Calculated properties

Q: What does r2SCAN give for La2RhIn3 (Pmm2, orthorhombic)?
A: The formation energy is -0.67 eV/atom.

Q: What does PBEsol give for Au2Sn3 (P63/mmc, hexagonal)?
A: The formation energy is -0.19 eV/atom.

Task: estimate the r2SCAN result for ScAu5Zn4 (P4/mmm, tetragonal).
Answer: formation energy -0.37 eV/atom

Task: estimate the r2SCAN result for Zn3NCl2I (Pm, monoclinic) (remark: doubtful: it includes the strain energy of another functional's geometry).
Answer: formation energy -0.76 eV/atom

Task: estimate the r2SCAN result for a random alloy of Zn0.125Cu0.875WO4 (P2/c) (remark: The cell didn't keep the structure that is given, since it was strained by 7%, so its values are those of a distorted form).
Answer: formation energy -1.83 eV/atom

Task: estimate the r2SCAN result for Sc2RhZn3 (R-3m, rhombohedral).
Answer: formation energy -0.57 eV/atom

Task: estimate the TM result for Sc2PbSnO6 (R-3, rhombohedral) (remark: doubtful: it includes the strain energy of another functional's geometry).
Answer: formation energy -2.47 eV/atom

Q: What does r2SCAN give for LaRu4Ge6 (I-42m, tetragonal)?
A: The formation energy is -0.44 eV/atom.

Task: estimate the PBEsol result for Ca2Zr3O8 (C2/m).
Answer: formation energy -3.37 eV/atom

Task: estimate the r2SCAN result for Zr27Ti26MoC54 (P-1, triclinic).
Answer: formation energy -0.92 eV/atom

Task: estimate the PET-OMat-S (machine-learned potential) result for V3IrRh (Cmmm, orthorhombic).
Answer: formation energy -0.29 eV/atom

Task: estimate the r2SCAN+rVV10 result for Zr2PdGe (P21/m, monoclinic).
Answer: formation energy -0.76 eV/atom

Q: What does r2SCAN give for HgIn2Te4 (R3, rhombohedral)?
A: The formation energy is -0.40 eV/atom.

Experimentally, SnSe (Pnma) has a formation enthalpy of -94.1 kJ/mol (298 K).
Q: What does r2SCAN+rVV10 give for α-SnSe (Pnma)?
A: The formation energy is -0.47 eV/atom.

Task: estimate the PET-OMAD-S (machine-learned potential) result for In2Ga4AlAs7 (R3m).
Answer: formation energy -0.27 eV/atom

Task: estimate the PBE0 result for Ce15B8N25 (R-3c, rhombohedral).
Answer: formation energy -1.43 eV/atom

Q: What does r2SCAN give for NaCa2LaO4 (P2/m, monoclinic)?
A: The formation energy is -3.00 eV/atom.

Q: What does r2SCAN give for Nb4VB6 (Cmmm, orthorhombic)?
A: The formation energy is -0.80 eV/atom.

Q: What does r2SCAN give for Fe2PtMnNi4 (P4/mmm, tetragonal)?
A: The formation energy is -0.16 eV/atom.

Q: What does r2SCAN+rVV10 give for Cs3TaSe4 (Pnma, orthorhombic)?
A: The formation energy is -1.41 eV/atom.

Q: What does r2SCAN give for Ca5Lu5Co2Ni14GaSi3 (P-1, triclinic)?
A: The formation energy is -0.39 eV/atom.

Task: estimate the r2SCAN result for YAl3N4 (Cm).
Answer: formation energy -1.44 eV/atom

Q: What does r2SCAN, corrected for spin-orbit coupling give for tetragonal thallium indium diselenide (I4/mcm, tetragonal)?
A: The formation energy is -0.64 eV/atom.

Q: What does PBEsol give for Zn2Sc3AlO8 (R-3m, rhombohedral)?
A: The formation energy is -2.90 eV/atom.